DD-r²SCANH with spin-orbit coupling predicts that K5Re(CN)6 (space group C2/m) has a DD-r²SCANH E$_{g}$(min. direct) − E$_{g}$(fundamental) of 0.06 eV.